At the r²SCAN level, Sn-119 Mossbauer data on rhombohedral Co$_2$ScSnO$_6$ [R3] shows an isomer shift against CaSnO3 or SnO2 (Sn) of 0.27 mm/s, a quadrupole splitting (Sn) of -0.36 mm/s, a field gradient Vzz (Sn) of 4.39 ×10²¹ V/m² and a field gradient's asymmetry (Sn) of 0.00.

According to r2SCAN+rVV10, the 119Sn Mössbauer spectrum of Cs4YbSn3Se9 [R3] has an isomer shift against CaSnO3 or SnO2 (Sn) of 1.67 mm/s, a quadrupole splitting (Sn) of -0.85 mm/s, a field gradient Vzz (Sn) of 9.19 ×10²¹ V/m² and a field gradient's asymmetry (Sn) of 0.88.

At the r²SCAN level, the 119Sn Mössbauer spectrum of Sc4MgSnC2 [P-6m2] shows an isomer shift against CaSnO3 or SnO2 (Sn) of 2.22 mm/s, a quadrupole splitting (Sn) of 3.04 mm/s, a field gradient Vzz (Sn) of -36.7 ×10²¹ V/m² and a field gradient's asymmetry (Sn) of 0.00.

According to r2SCAN+rVV10, the 119Sn Mössbauer spectrum of Sr2InSnN [P21/m] has an isomer shift against CaSnO3 or SnO2 (Sn) of 1.95 mm/s, a quadrupole splitting (Sn) of 0.31 mm/s, a field gradient Vzz (Sn) of -3.65 ×10²¹ V/m² and a field gradient's asymmetry (Sn) of 0.48.

According to r²SCAN, Sn-119 Mossbauer data on tetragonal SrRh$_2$SnBi [P4/nmm] has an isomer shift against CaSnO3 or SnO2 (Sn) of 1.69 mm/s, a quadrupole splitting (Sn) of 0.88 mm/s, a field gradient Vzz (Sn) of -10.6 ×10²¹ V/m² and a field gradient's asymmetry (Sn) of 0.00.

According to r2SCAN+rVV10, Sn-119 Mossbauer data on monoclinic AuSnTe$_4$ [P2/m] has an isomer shift against CaSnO3 or SnO2 (Sn) of 2.64 mm/s, a quadrupole splitting (Sn) of 0.24 mm/s, a field gradient Vzz (Sn) of 2.50 ×10²¹ V/m² and a field gradient's asymmetry (Sn) of 0.98.

According to r²SCAN, the 119Sn Mössbauer spectrum of CaLaCrSnO6 [Pc] has an isomer shift against CaSnO3 or SnO2 (Sn) of 0.10 mm/s, a quadrupole splitting (Sn) of -0.11 mm/s, a field gradient Vzz (Sn) of 1.16 ×10²¹ V/m² and a field gradient's asymmetry (Sn) of 0.91.

According to r²SCAN, Sn-119 Mossbauer data on cubic CaLaZnSn [F-43m] has an isomer shift against CaSnO3 or SnO2 (Sn) of 2.00 mm/s and a quadrupole splitting (Sn) of 0.00 mm/s.

At the r2SCAN+rVV10 level, Sn-119 Mossbauer data on orthorhombic BaHgSnSe$_4$ [Ama2] shows an isomer shift against CaSnO3 or SnO2 (Sn) of 1.58 mm/s, a quadrupole splitting (Sn) of 0.51 mm/s, a field gradient Vzz (Sn) of -5.95 ×10²¹ V/m² and a field gradient's asymmetry (Sn) of 0.44.

At the r²SCAN level, Sn-119 Mossbauer data on orthorhombic Nd$_2$SnS$_5$ [Pbam] shows an isomer shift against CaSnO3 or SnO2 (Sn) of 1.22 mm/s, a quadrupole splitting (Sn) of -0.26 mm/s, a field gradient Vzz (Sn) of 3.11 ×10²¹ V/m² and a field gradient's asymmetry (Sn) of 0.32.

According to r2SCAN+rVV10, Sn-119 Mossbauer data on orthorhombic CuScSnTe$_3$ [Pnma] has an isomer shift against CaSnO3 or SnO2 (Sn) of 3.69 mm/s, a quadrupole splitting (Sn) of -0.28 mm/s, a field gradient Vzz (Sn) of 3.36 ×10²¹ V/m² and a field gradient's asymmetry (Sn) of 0.27.

According to r2SCAN+rVV10, Sn-119 Mossbauer data on tetragonal ordered CdSn$_{0.5}$Si$_{0.5}$As$_2$ [I-4] has an isomer shift against CaSnO3 or SnO2 (Sn) of 1.81 mm/s, a quadrupole splitting (Sn) of 0.05 mm/s, a field gradient Vzz (Sn) of -0.66 ×10²¹ V/m² and a field gradient's asymmetry (Sn) of 0.00.

According to r²SCAN, Sn-119 Mossbauer data on hexagonal Sc$_3$RhGa$_3$Sn$_2$ [P-62m] has an isomer shift against CaSnO3 or SnO2 (Sn) of 1.75 mm/s, a quadrupole splitting (Sn) of 1.10 mm/s, a field gradient Vzz (Sn) of -13.3 ×10²¹ V/m² and a field gradient's asymmetry (Sn) of 0.00.

At the r2SCAN+rVV10 level, Sn-119 Mossbauer data on orthorhombic NaTl$_2$SnCl$_5$ [Cmc2$_1$] shows an isomer shift against CaSnO3 or SnO2 (Sn) of 4.14 mm/s, a quadrupole splitting (Sn) of -0.56 mm/s, a field gradient Vzz (Sn) of 6.65 ×10²¹ V/m² and a field gradient's asymmetry (Sn) of 0.27.

According to r²SCAN, Sn-119 Mossbauer data on tetragonal Y$_2$MgSn$_2$ [P4/mbm] has an isomer shift against CaSnO3 or SnO2 (Sn) of 1.83 mm/s, a quadrupole splitting (Sn) of -1.38 mm/s, a field gradient Vzz (Sn) of 14.8 ×10²¹ V/m² and a field gradient's asymmetry (Sn) of 0.89.

According to r²SCAN, Sn-119 Mossbauer data on hexagonal Fe$_3$GaSn$_2$ [P6/mmm] has an isomer shift against CaSnO3 or SnO2 (Sn) of 1.69 mm/s, a quadrupole splitting (Sn) of 1.78 mm/s, a field gradient Vzz (Sn) of -21.5 ×10²¹ V/m² and a field gradient's asymmetry (Sn) of 0.00.

According to r²SCAN, Sn-119 Mossbauer data on delta-AuSn has an isomer shift against CaSnO3 or SnO2 (Sn) of 2.40 mm/s, a quadrupole splitting (Sn) of -0.05 mm/s, a field gradient Vzz (Sn) of 0.55 ×10²¹ V/m² and a field gradient's asymmetry (Sn) of 0.00.

According to r²SCAN, Sn-119 Mossbauer data on rhombohedral Mg$_2$AgAu$_4$Sn [R-3m] has an isomer shift against CaSnO3 or SnO2 (Sn) of 2.04 mm/s, a quadrupole splitting (Sn) of -0.10 mm/s, a field gradient Vzz (Sn) of 1.16 ×10²¹ V/m² and a field gradient's asymmetry (Sn) of 0.00.